Calculated properties

| Crystal | Space group | Functional | Formation energy [eV/atom] |
|---|---|---|---|
| monoclinic Sr6Se3TeS2 | C2/m, no. 12 | PBEsol | -2.04 |